First-principles data

We ran a dielectric-dependent hybrid + spin-orbit coupling on the La0.5Y0.5ScO3–SrGeO3 heterointerface, (001) orientation, at the in-plane lattice constant of SrTiO3 and found that its barrier height for holes going from La0.5Y0.5ScO3 to SrGeO3 is 0.040 eV, its theoretical band gap of La0.5Y0.5ScO3 is 6.366 eV and its theoretical band gap of SrGeO3 is 2.206 eV.
When the PbHfO3–KTa0.5Nb0.5O3 heterointerface, (001) orientation, at the in-plane lattice constant of KTa0.5Nb0.5O3 is calculated with a dielectric-dependent hybrid + spin-orbit coupling, the barrier height for holes going from PbHfO3 to KTa0.5Nb0.5O3 is 0.813 eV, the theoretical band gap of PbHfO3 is 3.052 eV and the theoretical band gap of KTa0.5Nb0.5O3 is 3.288 eV.
We ran a dielectric-dependent hybrid + spin-orbit coupling on the PbHfO3–LaInO3 heterointerface, (001) orientation, at the in-plane lattice constant of LaInO3 and found that its barrier height for holes going from PbHfO3 to LaInO3 is 0.651 eV, its theoretical band gap of PbHfO3 is 3.333 eV and its theoretical band gap of LaInO3 is 4.780 eV.
When the In0.3125Al0.4375Ga0.25As0.1875P0.8125–AlAsP (12.5% P) heterointerface, (001) orientation, at the in-plane lattice constant of GaAs is calculated with HSE06 + spin-orbit coupling, the barrier height for holes going from In0.3125Al0.4375Ga0.25As0.1875P0.8125 to AlAs0.875P0.125 is 0.007 eV, the theoretical band gap of In0.3125Al0.4375Ga0.25As0.1875P0.8125 is 2.061 eV and the theoretical band gap of AlAs0.875P0.125 is 1.974 eV.
We ran a dielectric-dependent hybrid + spin-orbit coupling on the KNbO3–Ca0.5Pb0.5Zr0.5Ti0.5O3 heterointerface, (001) orientation, at the in-plane lattice constant of Ba0.5Pb0.5Hf0.5Ti0.5O3 and found that its barrier height for holes going from KNbO3 to Ca0.5Pb0.5Zr0.5Ti0.5O3 is -0.908 eV, its theoretical band gap of KNbO3 is 2.784 eV and its theoretical band gap of Ca0.5Pb0.5Zr0.5Ti0.5O3 is 3.099 eV.
When the LaIn0.5Lu0.5O3–LaScO3 heterointerface, (001) orientation, at the in-plane lattice constant of LaScO3 is calculated with a dielectric-dependent hybrid + spin-orbit coupling, the barrier height for holes going from LaIn0.5Lu0.5O3 to LaScO3 is 0.359 eV, the theoretical band gap of LaIn0.5Lu0.5O3 is 5.945 eV and the theoretical band gap of LaScO3 is 6.168 eV.
We ran HSE06 + spin-orbit coupling on the ZnSe–Si0.03125Ge0.90625Sn0.0625 heterointerface, (110) orientation, at the in-plane lattice constant of Ge and found that its barrier height for holes going from ZnSe to Si0.03125Ge0.90625Sn0.0625 is -1.649 eV, its theoretical band gap of ZnSe is 2.319 eV and its theoretical band gap of Si0.03125Ge0.90625Sn0.0625 is 0.537 eV.
We ran HSE06 + spin-orbit coupling on the InAlN (37.5% In)–InGaN (18.75% In) heterointerface, (0001) orientation, at the in-plane lattice constant of GaN (remark: this method failed a lab check: barrier for holes) and found that its barrier height for holes going from In0.375Al0.625N to In0.1875Ga0.8125N is -0.267 eV.